DFT results

Calculations on VPd2Au (Cmcm) with DFT-r2SCAN yield an absolute value of eQV_zz/h at the palladium nucleus of 62.1 MHz and a position of the highest-frequency peak in the palladium NQR spectrum of 17.8 MHz.
Calculations on NaCoF3 (Cmcm) with r2SCAN+U yield an absolute value of eQV_zz/h at the cobalt nucleus of 94.8 MHz and a position of the highest-frequency peak in the cobalt NQR spectrum of 19.2 MHz.
Calculations on MgHf2Ga9 (P4/mmm) with DFT-r2SCAN yield an absolute value of eQV_zz/h at the hafnium nucleus of 48.2 MHz and a position of the highest-frequency peak in the hafnium NQR spectrum of 10.3 MHz.
With DFT-r2SCAN, we obtain for LiNb2O5 (Cmcm) an absolute value of eQV_zz/h at the niobium nucleus of 39.2 MHz and a position of the highest-frequency peak in the niobium NQR spectrum of 6.19 MHz.
With r2SCAN+rVV10, we obtain for TiTa2Te6 (C2/m) an absolute value of eQV_zz/h at the tantalum nucleus of 1357 MHz and a position of the highest-frequency peak in the tantalum NQR spectrum of 287 MHz.
Calculations on MoMnFe (Imma) with DFT-r2SCAN yield an absolute value of eQV_zz/h at the manganese nucleus of 19.7 MHz, a position of the highest-frequency peak in the manganese NQR spectrum of 5.47 MHz, an EFG Vzz (Fe) of -2.73 ×10²¹ V/m² and an asymmetry parameter of the electric field gradient at Fe of 0.47.
Calculations on BaMgRhSi (P4/nmm) with DFT-r2SCAN yield an absolute value of eQV_zz/h at the magnesium nucleus of 2.18 MHz, a position of the highest-frequency peak in the magnesium NQR spectrum of 0.653 MHz, an EFG Vzz (Rh) of 1.97 ×10²¹ V/m², an asymmetry parameter of the electric field gradient at Rh of 0.00, an EFG Vzz (Si) of -0.50 ×10²¹ V/m² and an asymmetry parameter of the electric field gradient at Si of 0.00.
With DFT-r2SCAN, we obtain for CaIr2Ga2 (I4/mmm) an absolute value of eQV_zz/h at the gallium nucleus of 8.31 MHz and a position of the highest-frequency peak in the gallium NQR spectrum of 4.15 MHz.
Calculations on ThGa2 (I41/amd) with DFT-r2SCAN yield an absolute value of eQV_zz/h at the gallium nucleus of 9.29 MHz and a position of the highest-frequency peak in the gallium NQR spectrum of 4.67 MHz.
With DFT-r2SCAN, we obtain for SrCa2GaO (P4/mmm) an absolute value of eQV_zz/h at the calcium nucleus of 4.52 MHz, a position of the highest-frequency peak in the calcium NQR spectrum of 0.966 MHz, an EFG Vzz (Ga) of -3.63 ×10²¹ V/m², an asymmetry parameter of the electric field gradient at Ga of 0.00, an absolute value of eQV_zz/h at the gallium nucleus of 15.0 MHz and a position of the highest-frequency peak in the gallium NQR spectrum of 7.51 MHz.
With r2SCAN+rVV10, we obtain for CsTlGeOS2 (C2/m) an absolute value of eQV_zz/h at the oxygen nucleus of 5.57 MHz and a position of the highest-frequency peak in the oxygen NQR spectrum of 1.48 MHz.
With r2SCAN+rVV10, we obtain for Rb2LiCaCl5 (Cmc21) an absolute value of eQV_zz/h at the calcium nucleus of 1.75 MHz and a position of the highest-frequency peak in the calcium NQR spectrum of 0.344 MHz.
With DFT-r2SCAN, we obtain for Mg2CuAu5 (Pbam) an absolute value of eQV_zz/h at the copper nucleus of 8.78 MHz and a position of the highest-frequency peak in the copper NQR spectrum of 4.43 MHz.
Calculations on La2RuN3 (Immm) with DFT-r2SCAN yield an absolute value of eQV_zz/h at the ruthenium nucleus of 176 MHz and a position of the highest-frequency peak in the ruthenium NQR spectrum of 50.1 MHz.
Calculations on ScMoB4 (Immm) with DFT-r2SCAN yield an absolute value of eQV_zz/h at the molybdenum nucleus of 2.90 MHz, a position of the highest-frequency peak in the molybdenum NQR spectrum of 0.814 MHz, an EFG Vzz (B) of 0.57 ×10²¹ V/m², an asymmetry parameter of the electric field gradient at B of 0.97, an absolute value of eQV_zz/h at the boron nucleus of 0.562 MHz and a position of the highest-frequency peak in the boron NQR spectrum of 0.322 MHz.
Calculations on NbPt3Al2 (P4/mmm) with DFT-r2SCAN yield an absolute value of eQV_zz/h at the aluminum nucleus of 2.15 MHz and a position of the highest-frequency peak in the aluminum NQR spectrum of 0.645 MHz.
With DFT-r2SCAN, we obtain for NiPtCu2 (C2/m) an absolute value of eQV_zz/h at the copper nucleus of 8.30 MHz and a position of the highest-frequency peak in the copper NQR spectrum of 4.22 MHz.
With r2SCAN+U, we obtain for GaCrF6 (R-3) an absolute value of eQV_zz/h at the chromium nucleus of 0.941 MHz, a position of the highest-frequency peak in the chromium NQR spectrum of 0.470 MHz, an EFG Vzz (F) of 13.8 ×10²¹ V/m² and an asymmetry parameter of the electric field gradient at F of 0.27.
Calculations on Co3TiO8 (P63mc) with r2SCAN+U yield an absolute value of eQV_zz/h at the titanium nucleus of 13.7 MHz and a position of the highest-frequency peak in the titanium NQR spectrum of 2.93 MHz.
With DFT-r2SCAN, we obtain for Ca2Mg3Ni2 (C2/m) an absolute value of eQV_zz/h at the nickel nucleus of 9.63 MHz and a position of the highest-frequency peak in the nickel NQR spectrum of 4.99 MHz.
With r2SCAN+rVV10, we obtain for Rb3Ce3HfS8 (R-3m) an absolute value of eQV_zz/h at the hafnium nucleus of 226 MHz and a position of the highest-frequency peak in the hafnium NQR spectrum of 48.4 MHz.
With DFT-r2SCAN, we obtain for CdSiAsP (Cc) an absolute value of eQV_zz/h at the arsenic nucleus of 102 MHz, a position of the highest-frequency peak in the arsenic NQR spectrum of 55.8 MHz, an EFG Vzz (P) of -4.96 ×10²¹ V/m² and an asymmetry parameter of the electric field gradient at P of 0.89.
With DFT-r2SCAN, we obtain for Zr2CuAs4 (P-4m2) an absolute value of eQV_zz/h at the copper nucleus of 4.74 MHz and a position of the highest-frequency peak in the copper NQR spectrum of 2.37 MHz.
Calculations on Mg2PdCuGa4 (Amm2) with DFT-r2SCAN yield an absolute value of eQV_zz/h at the copper nucleus of 6.78 MHz and a position of the highest-frequency peak in the copper NQR spectrum of 3.89 MHz.
Calculations on Ba4GaAs4 (P42/nmc) with r2SCAN+rVV10 yield an absolute value of eQV_zz/h at the gallium nucleus of 3.26 MHz, a position of the highest-frequency peak in the gallium NQR spectrum of 1.63 MHz, an EFG Vzz (As) of 13.4 ×10²¹ V/m², an asymmetry parameter of the electric field gradient at As of 0.22, an absolute value of eQV_zz/h at the arsenic nucleus of 101 MHz and a position of the highest-frequency peak in the arsenic NQR spectrum of 50.9 MHz.
Calculations on RbLa2C6O6N6Cl (P63/m) with DFT-r2SCAN yield an absolute value of eQV_zz/h at the oxygen nucleus of 7.23 MHz, a position of the highest-frequency peak in the oxygen NQR spectrum of 1.96 MHz, an EFG Vzz (N) of 5.21 ×10²¹ V/m², an asymmetry parameter of the electric field gradient at N of 0.95, an absolute value of eQV_zz/h at the nitrogen nucleus of 2.58 MHz and a position of the highest-frequency peak in the nitrogen NQR spectrum of 2.54 MHz.
With DFT-r2SCAN, we obtain for MnZn2H5 (Imm2) an absolute value of eQV_zz/h at the zinc nucleus of 28.1 MHz and a position of the highest-frequency peak in the zinc NQR spectrum of 7.71 MHz.
Calculations on RbLuFeO3 (Cmcm) with r2SCAN+U yield an absolute value of eQV_zz/h at the lutetium nucleus of 1705 MHz, a position of the highest-frequency peak in the lutetium NQR spectrum of 351 MHz, an EFG Vzz (Fe) of 24.6 ×10²¹ V/m² and an asymmetry parameter of the electric field gradient at Fe of 0.34.
With r2SCAN+rVV10, we obtain for ZrTiBi4 (I422) an absolute value of eQV_zz/h at the titanium nucleus of 18.2 MHz, a position of the highest-frequency peak in the titanium NQR spectrum of 3.89 MHz, an EFG Vzz (Bi) of -50.1 ×10²¹ V/m², an asymmetry parameter of the electric field gradient at Bi of 0.41, an absolute value of eQV_zz/h at the bismuth nucleus of 511 MHz and a position of the highest-frequency peak in the bismuth NQR spectrum of 84.1 MHz.
Calculations on Mg2ZrIn4 (I4/mmm) with DFT-r2SCAN yield an absolute value of eQV_zz/h at the indium nucleus of 315 MHz and a position of the highest-frequency peak in the indium NQR spectrum of 51.2 MHz.
Calculations on TmLuCu2O2Se2 (P4mm) with DFT-r2SCAN yield an absolute value of eQV_zz/h at the copper nucleus of 3.55 MHz, a position of the highest-frequency peak in the copper NQR spectrum of 1.78 MHz, an EFG Vzz (O) of 0.89 ×10²¹ V/m², an asymmetry parameter of the electric field gradient at O of 0.68, an absolute value of eQV_zz/h at the oxygen nucleus of 0.553 MHz and a position of the highest-frequency peak in the oxygen NQR spectrum of 0.154 MHz.
Calculations on KSrZnF6 (Imma) with DFT-r2SCAN yield an absolute value of eQV_zz/h at the strontium nucleus of 54.1 MHz, a position of the highest-frequency peak in the strontium NQR spectrum of 9.01 MHz, an EFG Vzz (Zn) of -8.06 ×10²¹ V/m², an asymmetry parameter of the electric field gradient at Zn of 0.01, an absolute value of eQV_zz/h at the zinc nucleus of 23.8 MHz and a position of the highest-frequency peak in the zinc NQR spectrum of 7.13 MHz.